Computed values

r2SCAN+rVV10 predicts that Bi1 O6 Pt1 Ti1 [#19] has a net magnetic moment of 0.00 μB/formula unit.

DFT-r2SCAN predicts that Al2 Ba1 In2 [#139] has a net moment per formula unit of 0.00 μB.

DFT-r2SCAN predicts that BaCu2Se2 [I4/mmm] has a total magnetic moment of 0.00 μB per formula unit.

DFT-r2SCAN predicts that Ge15RuTe8Se8 [P1] has a net magnetic moment of 0.00 μB per formula unit.